Computed values

Crystal, Space group, Theory, E_f [eV atom⁻¹], experimental value
cubic KIBr2, No. 205, r²SCAN, -1.04, -
anti-K2NiF4-type Ba4Bi2O, -, r²SCAN, -1.70, -
cubic LiClO4, No. 216, GGA-PBE, -0.55, LiClO4 (Pnma): formation enthalpy = -380.7 kJ/mol (298 K)
tetragonal ZrTaC2, No. 123, LDA, -0.82, -